Compound; Space group; Method; Remark; Bulk modulus divided by modulus of rigidity; Longitudinal wave velocity [km/s]; Shear sound velocity [km/s]; Average acoustic velocity [km/s]; Debye temp. [K]; Minimum lattice thermal conductivity [W/m·K]
Sr3IrO6; No. 148; DFT-r2SCAN; -; 2.88; 5.05; 2.46; 2.76; 327; 0.88
La9ScSn2; No. 123; DFT-r2SCAN; metallic, and in good metals electrons carry most of the heat; 1.67; 3.14; 1.81; 2.01; 186; 0.37
Ca2AgSb; No. 225; r²SCAN+rVV10; -; 1.53; 4.15; 2.45; 2.72; 273; 0.57
Sc5Ir6Ga; No. 71; DFT-r2SCAN; metallic, and in good metals electrons carry most of the heat; 2.13; 4.96; 2.67; 2.98; 351; 0.90
Ba3Mn2HfO9; No. 194; r²SCAN+U; -; 1.65; 6.14; 3.55; 3.95; 496; 1.3
TaNb2Fe8Al; P3m1; DFT-r2SCAN; metallic, and in good metals electrons carry most of the heat; 1.89; 5.72; 3.19; 3.55; 446; 1.2
Cu2Au5In; I4/mmm; DFT-r2SCAN; metallic, and in good metals electrons carry most of the heat; 5.17; 3.41; 1.34; 1.52; 177; 0.52
LiGdSeS; No. 160; DFT-r2SCAN; -; 1.90; 3.88; 2.16; 2.40; 254; 0.58
K3VO3S; No. 11; DFT-r2SCAN; -; 1.60; 4.25; 2.48; 2.75; 299; 0.68
Mg3MnH7; No. 194; DFT-r2SCAN; -; 1.27; 7.77; 4.81; 5.31; 769; 2.3
SrLa11; No. 191; DFT-r2SCAN; -; 1.61; 2.68; 1.56; 1.73; 152; 0.28
Mn4NiAuN2; No. 187; DFT-r2SCAN; metallic, and in good metals electrons carry most of the heat; 1.94; 5.23; 2.89; 3.22; 420; 1.2